Computed values

1. FNiO₂ (P1̄): r2SCAN+U+rVV10 elastic modulus c45 0.0 GPa, elastic modulus c46 0.3 GPa, elastic modulus c56 -0.1 GPa
2. BaN₂Zr (P4/nmm), temperature: 300, bands: hse06, carriers: electrons, doping: 19: strained cells' stresses (r2SCAN) P-wave modulus (AMSET input) 164 GPa
3. Mo₂RuSe₄ (P1̄), N replacing Se, 2i site at (0.37, 0.63, 0.27), under the growth conditions most favorable for the defect: r2SCAN with HSE06 band edges (remark: further charges may be stable) formation energy at the VBM for charge state 0 2.22 eV, formation energy at the VBM for charge state -1 2.55 eV
4. Mn6FePt (P4/mmm): r2SCAN meta-GGA (remark: metallic, and in good metals electrons carry most of the heat) K/μ 1.65, longitudinal sound velocity 4.81 km/s, speed of sound (transverse waves) 2.78 km/s, mean sound velocity v_m 3.09 km/s, Θ_D 382 K, minimum lattice thermal conductivity 0.99 W m-1 K-1
5. CaMgTe₂ (Pmmn): r2SCAN+rVV10 unsigned quadrupole coupling constant (QCC) of Mg 2.98 MHz, highest Mg NQR frequency 0.882 MHz
6. Ag₈YZn₄ (I4/mmm): r2SCAN meta-GGA shortest Zn–Zn distance 2.58 Å, nearest-neighbour bond length d(Ag–Zn) 2.68 Å, nearest-neighbour bond length d(Y–Ag) 3.24 Å
7. GaMn₄V (C2/m): r2SCAN meta-GGA mean atomic volume 14 A^3/atom
8. FO₂W (C2/c): Boltzmann equation in r2SCAN+U (remark: without scattering by spins) lattice thermal conductivity anisotropy κ_max/κ_min at 300 K (r2SCAN+U) 1.27, r2SCAN+U phonon thermal conductivity at 300 K in the direction of poorest heat conduction 10.12 W m-1 K-1, directionally averaged κ_L at 300 K (BTE, r2SCAN+U) 11.86 W m-1 K-1
9. NbRhPd2 (I4/mmm): r2SCAN meta-GGA interband ε_2 at 0.5 eV 57, interband ε_2 at 0.75 eV 37, interband ε_2 at 1 eV 34, interband ε_2 at 1.25 eV 37, interband ε_2 at 1.5 eV 30, interband ε_2 at 2 eV 48
10. Cd₅Zn (P6̄m2): DFT-LDA electronic DOS in a window of about ±0.2 eV centered on the Fermi energy 0.212 states/eV per atom
11. F₆LiNiSr (P3̄1c): r2SCAN+U E_above_hull 27 meV/atom, volumetric mass density 3.72 g/cm3
12. Cd₂OTe (I4̄2d): AFQMC on cohesion (with the RPA's size correction) AFQMC cohesive energy 2.62 eV atom⁻¹, relative correlation contribution to the cohesive energy 52 %